Calculated properties

DFT-r2SCAN run on YPt₅ in Cm finished: cell volume = 208.8 Å³, number of formula units Z = 2, volume per atom = 17.40 Å³
DFT-r2SCAN run on K₂TeOF₄ in Cmcm finished: cell volume (Z = 4) = 554.4 Å³, volume per atom = 17.32 Å³
DFT-r2SCAN run on Ir₂ZnGa in P4/mmm finished: cell volume (Z = 1) = 54.52 Å³
DFT-r2SCAN run on Rb₂KScF₆ in R3 finished: cell volume (hexagonal axes, Z = 3) = 569.7 Å³
DFT-r2SCAN run on ScZr₂N₃ in P-3m1 finished: cell volume (Z = 1) = 70.96 Å³
DFT-PBEsol run on InB₆P₇ in Imm2 finished: cell volume = 362.3 Å³, number of atoms in the cell = 28, volume per atom = 12.94 Å³
SevenNet-l3i5 (machine-learned potential) run on scandium orthoaluminate in Pm-3m finished: cell volume = 48.54 Å³, number of atoms in the cell = 5
DFT-PBEsol run on YScGa₄N₆ in Cm finished: cell volume (24 atoms) = 304.0 Å³, volume per atom = 12.67 Å³
r2SCAN+rVV10 run on GaTiSbO₆ in Imm2 finished: cell volume = 761.8 Å³, number of formula units Z = 8, volume per atom = 10.58 Å³
HSEsol run on Mg₅Zr₂Ta₂ in Immm finished: cell volume = 377.3 Å³, number of atoms in the cell = 18
MACE-MPA-0 (machine-learned potential) run on Mn₃SnN in R-3m (remark: doubtful) finished: cell volume (hexagonal axes) = 187.1 Å³, number of formula units Z = 3
DFT-PBE run on Cu2ScN2I in I-4m2 finished: cell volume (12 atoms) = 176.5 Å³, volume per atom = 14.71 Å³
MACE-MPA-0 (machine-learned potential) run on In₆Sn in C2/m (remark: doubtful: it relaxed to a cell whose proportions differ from the given one's by over 8%) finished: cell volume (Z = 2) = 382.6 Å³
PBEsol+D3(BJ) run on CSe in Pnma (remark: doubtful: it relaxed to a cell whose proportions differ from the given one's by over 8%) finished: cell volume (Z = 4) = 161.4 Å³
DFT-PBE run on Mg2SSe in P-4m2 finished: cell volume = 99.62 Å³, number of formula units Z = 1
DFT-PBEsol run on Y₂Ru₃Cu in R-3m finished: cell volume (hexagonal axes, Z = 3) = 303.7 Å³, volume per atom = 16.87 Å³
DFT-r2SCAN run on Ba4AlIn3Sn4H4 in P3m1 finished: cell volume = 419.6 Å³, number of formula units Z = 1, volume per atom = 26.23 Å³
DFT-r2SCAN run on CaMg₂Ag₄ in I4/mmm finished: cell volume (14 atoms) = 283.6 Å³
DFT-r2SCAN run on Ru₂Al₃ in P-3m1 finished: cell volume = 76.60 Å³, number of atoms in the cell = 5
PET-MAD-S 1.6 (machine-learned potential) run on CdZn5STe5 in P3m1 finished: cell volume = 336.2 Å³, number of formula units Z = 1, volume per atom = 28.01 Å³
MACE-MPA-0 (machine-learned potential) run on Ga₃N₂As in P3m1 finished: cell volume = 178.2 Å³, number of atoms in the cell = 12
DFT-r2SCAN run on Na₂(UO₂)₃(P₂O₇)₂ in P-1 finished: cell volume = 424.0 Å³, number of atoms in the cell = 29
PET-OMAD-S+D3(BJ) (machine-learned potential) run on wurtz-stannite AgCd₂GaSe₄ finished: cell volume = 405.1 Å³, number of atoms in the cell = 16
PET-OMat-S (machine-learned potential) run on Zr₂Cu₃Ga in Fmmm finished: cell volume = 766.1 Å³, number of formula units Z = 8